{"compound": "Ca₂OsH₆", "space_group": "Fm3̄m, No. 225", "system": "189Os Mössbauer spectrum", "method": "r²SCAN", "isomer shift δ at the Os site referred to the iridium-189 source [mm/s]": 0.17, "quadrupole coupling eQV_zz at the Os site [mm/s]": 0.00}